Calculated properties

tetragonal GaAuHf$_{4}$ [I422, No. 97] by r2SCAN → conventional cell volume (Z = 2) 240.9 Å³, volume per atom 20.07 Å³
kotulskite (PdTe) by PET-OMat-S (machine-learned potential) → conventional cell volume 88.18 Å³, number of atoms in the cell 4
orthorhombic CrV$_{5}$ [Cmmm, No. 65] by r2SCAN → conventional cell volume (Z = 2) 154.7 Å³, volume per atom 12.89 Å³
monoclinic Ga$_{5}$InN$_{6}$ [C2, No. 5] by PET-OMat-S+D3(BJ) (machine-learned potential) → conventional cell volume 291.6 Å³, number of formula units Z 2
hexagonal ReNbS$_{4}$ [P$\bar{6}$m2, No. 187] by rev-vdW-DF2 → conventional cell volume (6 atoms) 110.2 Å³
hexagonal PdIrMg$_{4}$Si$_{2}$ [P$\bar{6}$m2, No. 187] by r2SCAN → conventional cell volume 134.6 Å³, number of atoms in the cell 8
wurtzite ZnSe by HSE06 → conventional cell volume (Z = 2) 92.80 Å³
monoclinic Na$_{2}$CO$_{3}$ by PBEsol → conventional cell volume (Z = 4) 274.4 Å³
BaGe(PO4)2 [P-3] by r2SCAN+rVV10 → conventional cell volume 149.0 Å³, number of formula units Z 1, volume per atom 12.42 Å³
Ba2Au3Ga [Pmm2] by PBEsol → conventional cell volume (Z = 1) 161.8 Å³, volume per atom 26.96 Å³
Ca3CdO [Pm-3m] by r2SCAN → conventional cell volume (5 atoms) 115.5 Å³
triclinic TiBi$_{6}$F$_{22}$ [P$\bar{1}$, No. 2] by r2SCAN → conventional cell volume (Z = 1) 427.2 Å³